Compound, Space group, Theory, Result
BiCa2O6Sc, P2_1/c, DFT-r2SCAN, magnitude of the Bi quadrupole coupling constant 51.2 MHz; maximum bismuth nuclear quadrupole resonance (NQR) frequency 7.96 MHz; main component V_zz of the EFG tensor at Sc 0.83 ×10²¹ V/m²; Sc quadrupolar asymmetry parameter η_Q 0.68; magnitude of the Sc quadrupole coupling constant 4.42 MHz; maximum scandium nuclear quadrupole resonance (NQR) frequency 0.901 MHz
AlMoZr, Imma, DFT-r2SCAN, magnitude of the Mo quadrupole coupling constant 2.67 MHz; maximum molybdenum nuclear quadrupole resonance (NQR) frequency 0.787 MHz; main component V_zz of the EFG tensor at Al 3.28 ×10²¹ V/m²; Al quadrupolar asymmetry parameter η_Q 0.79; magnitude of the Al quadrupole coupling constant 11.6 MHz; maximum aluminum nuclear quadrupole resonance (NQR) frequency 3.19 MHz
BiCaMnO5, P2_1/c, r2SCAN+U, magnitude of the Bi quadrupole coupling constant 657 MHz; maximum bismuth nuclear quadrupole resonance (NQR) frequency 108 MHz; main component V_zz of the EFG tensor at Mn -1.55 ×10²¹ V/m²; Mn quadrupolar asymmetry parameter η_Q 0.86; magnitude of the Mn quadrupole coupling constant 12.4 MHz; maximum manganese nuclear quadrupole resonance (NQR) frequency 3.35 MHz
Pd9Ti2Zn, P4/mmm, DFT-r2SCAN, magnitude of the Zn quadrupole coupling constant 2.29 MHz; maximum zinc nuclear quadrupole resonance (NQR) frequency 0.688 MHz
Al4Au3Ca2Ga, P-4m2, DFT-r2SCAN, magnitude of the Ga quadrupole coupling constant 27.1 MHz; maximum gallium nuclear quadrupole resonance (NQR) frequency 13.6 MHz
tetragonal tungsten bronze Ba3O15Ta4Ti, P4/mbm, DFT-r2SCAN, magnitude of the Ta quadrupole coupling constant 650 MHz; maximum tantalum nuclear quadrupole resonance (NQR) frequency 139 MHz
HO7P2V, P2_1, r2SCAN+U, magnitude of the H quadrupole coupling constant 0.215 MHz; maximum hydrogen nuclear quadrupole resonance (NQR) frequency 0.168 MHz
CsRbK2OBr2, I4mm, r2SCAN+rVV10, magnitude of the Rb quadrupole coupling constant 28.1 MHz; maximum rubidium nuclear quadrupole resonance (NQR) frequency 14.1 MHz; main component V_zz of the EFG tensor at K -8.71 ×10²¹ V/m²; K quadrupolar asymmetry parameter η_Q 0.14; magnitude of the K quadrupole coupling constant 12.7 MHz; maximum potassium nuclear quadrupole resonance (NQR) frequency 6.37 MHz
Ca2Ga4Pd5, Fmmm, DFT-r2SCAN, magnitude of the Ga quadrupole coupling constant 37.4 MHz; maximum gallium nuclear quadrupole resonance (NQR) frequency 19.4 MHz
Ga2NiO6Te, C2/c, r2SCAN+U, magnitude of the Ga quadrupole coupling constant 18.5 MHz; maximum gallium nuclear quadrupole resonance (NQR) frequency 10.0 MHz; main component V_zz of the EFG tensor at Te -32.7 ×10²¹ V/m²; Te quadrupolar asymmetry parameter η_Q 0.60
Al2InTi3, P4/mmm, DFT-r2SCAN, magnitude of the Al quadrupole coupling constant 7.89 MHz; maximum aluminum nuclear quadrupole resonance (NQR) frequency 2.37 MHz
La4AsN2, Cmcm, DFT-r2SCAN, magnitude of the N quadrupole coupling constant 0.766 MHz; maximum nitrogen nuclear quadrupole resonance (NQR) frequency 0.586 MHz
Al2Ge2La, P-3m1, DFT-r2SCAN, magnitude of the Al quadrupole coupling constant 1.50 MHz; maximum aluminum nuclear quadrupole resonance (NQR) frequency 0.449 MHz; main component V_zz of the EFG tensor at Ge -2.54 ×10²¹ V/m²; Ge quadrupolar asymmetry parameter η_Q 0.00; magnitude of the Ge quadrupole coupling constant 12.0 MHz; maximum germanium nuclear quadrupole resonance (NQR) frequency 2.01 MHz
CCaCo2P, Cmcm, DFT-r2SCAN, magnitude of the Co quadrupole coupling constant 43.2 MHz; maximum cobalt nuclear quadrupole resonance (NQR) frequency 9.22 MHz; main component V_zz of the EFG tensor at C -3.45 ×10²¹ V/m²; C quadrupolar asymmetry parameter η_Q 0.53; main component V_zz of the EFG tensor at P 1.40 ×10²¹ V/m²; P quadrupolar asymmetry parameter η_Q 0.50
PSSe3Y, P-1, r2SCAN+rVV10, magnitude of the S quadrupole coupling constant 28.7 MHz; maximum sulfur nuclear quadrupole resonance (NQR) frequency 14.4 MHz
Cl6Ga2Zr, P2_1/c, r2SCAN+rVV10, magnitude of the Zr quadrupole coupling constant 6.43 MHz; maximum zirconium nuclear quadrupole resonance (NQR) frequency 1.71 MHz
CaCdRb2Sb2, Ibam, r2SCAN+rVV10, magnitude of the Sb quadrupole coupling constant 239 MHz; maximum antimony nuclear quadrupole resonance (NQR) frequency 67.8 MHz
antimonyl bromide, C2/m, r2SCAN+rVV10, magnitude of the O quadrupole coupling constant 4.86 MHz; maximum oxygen nuclear quadrupole resonance (NQR) frequency 1.43 MHz; main component V_zz of the EFG tensor at Br 36.8 ×10²¹ V/m²; Br quadrupolar asymmetry parameter η_Q 0.12; magnitude of the Br quadrupole coupling constant 274 MHz; maximum bromine nuclear quadrupole resonance (NQR) frequency 138 MHz
Hf2Pt9Zn, P4/mmm, DFT-r2SCAN, magnitude of the Zn quadrupole coupling constant 1.67 MHz; maximum zinc nuclear quadrupole resonance (NQR) frequency 0.502 MHz
As2Cu2LaO4Se2, C2/m, DFT-r2SCAN, magnitude of the Cu quadrupole coupling constant 14.8 MHz; maximum copper nuclear quadrupole resonance (NQR) frequency 7.44 MHz; main component V_zz of the EFG tensor at As -28.0 ×10²¹ V/m²; As quadrupolar asymmetry parameter η_Q 0.71; magnitude of the As quadrupole coupling constant 211 MHz; maximum arsenic nuclear quadrupole resonance (NQR) frequency 114 MHz
C3H6NO5PZn, P2_1/c, r2SCAN+rVV10, magnitude of the Zn quadrupole coupling constant 6.88 MHz; maximum zinc nuclear quadrupole resonance (NQR) frequency 1.97 MHz; main component V_zz of the EFG tensor at P -0.34 ×10²¹ V/m²; P quadrupolar asymmetry parameter η_Q 0.88
BaBr6LaTl, P-31c, r2SCAN+rVV10, magnitude of the Br quadrupole coupling constant 51.3 MHz; maximum bromine nuclear quadrupole resonance (NQR) frequency 27.8 MHz
Ba4TiSb4, P42/nmc, r2SCAN+rVV10, magnitude of the Ti quadrupole coupling constant 7.12 MHz; maximum titanium nuclear quadrupole resonance (NQR) frequency 1.53 MHz; main component V_zz of the EFG tensor at Sb -5.19 ×10²¹ V/m²; Sb quadrupolar asymmetry parameter η_Q 0.83; magnitude of the Sb quadrupole coupling constant 68.1 MHz; maximum antimony nuclear quadrupole resonance (NQR) frequency 18.5 MHz
BrHgIIn2, C2/m, r2SCAN+rVV10, magnitude of the Br quadrupole coupling constant 113 MHz; maximum bromine nuclear quadrupole resonance (NQR) frequency 63.3 MHz
KLiO3Pb, P2_1/m, DFT-r2SCAN, magnitude of the Li quadrupole coupling constant 0.081 MHz; maximum lithium nuclear quadrupole resonance (NQR) frequency 0.041 MHz; main component V_zz of the EFG tensor at Pb 23.1 ×10²¹ V/m²; Pb quadrupolar asymmetry parameter η_Q 0.71
AsBaCo2P, I4mm, DFT-r2SCAN, magnitude of the Co quadrupole coupling constant 17.4 MHz; maximum cobalt nuclear quadrupole resonance (NQR) frequency 3.63 MHz; main component V_zz of the EFG tensor at As -0.21 ×10²¹ V/m²; As quadrupolar asymmetry parameter η_Q 0.00; magnitude of the As quadrupole coupling constant 1.61 MHz; maximum arsenic nuclear quadrupole resonance (NQR) frequency 0.803 MHz
CaGa2In2, I4/mmm, DFT-r2SCAN, magnitude of the In quadrupole coupling constant 156 MHz; maximum indium nuclear quadrupole resonance (NQR) frequency 26.0 MHz; main component V_zz of the EFG tensor at Ga -2.93 ×10²¹ V/m²; Ga quadrupolar asymmetry parameter η_Q 0.00; magnitude of the Ga quadrupole coupling constant 12.1 MHz; maximum gallium nuclear quadrupole resonance (NQR) frequency 6.05 MHz
Ga2I6Zr, R-3, r2SCAN+rVV10, magnitude of the Zr quadrupole coupling constant 1.54 MHz; maximum zirconium nuclear quadrupole resonance (NQR) frequency 0.461 MHz; main component V_zz of the EFG tensor at I 9.43 ×10²¹ V/m²; I quadrupolar asymmetry parameter η_Q 0.13; magnitude of the I quadrupole coupling constant 157 MHz; maximum iodine nuclear quadrupole resonance (NQR) frequency 46.9 MHz
ordered Hf0.5Ti0.5F3, R-3m, r2SCAN+U, magnitude of the Ti quadrupole coupling constant 32.5 MHz; maximum titanium nuclear quadrupole resonance (NQR) frequency 6.96 MHz; main component V_zz of the EFG tensor at F 6.24 ×10²¹ V/m²; F quadrupolar asymmetry parameter η_Q 0.12
KAlBr4, Pnna, r2SCAN+rVV10, magnitude of the Al quadrupole coupling constant 1.43 MHz; maximum aluminum nuclear quadrupole resonance (NQR) frequency 0.405 MHz
As2Au2Ba, C2/m, DFT-r2SCAN, magnitude of the As quadrupole coupling constant 118 MHz; maximum arsenic nuclear quadrupole resonance (NQR) frequency 62.3 MHz
BaCaPdZn, R3m, r2SCAN+rVV10, magnitude of the Ca quadrupole coupling constant 0.514 MHz; maximum calcium nuclear quadrupole resonance (NQR) frequency 0.110 MHz; main component V_zz of the EFG tensor at Pd 5.97 ×10²¹ V/m²; Pd quadrupolar asymmetry parameter η_Q 0.00; magnitude of the Pd quadrupole coupling constant 95.2 MHz; maximum palladium nuclear quadrupole resonance (NQR) frequency 28.6 MHz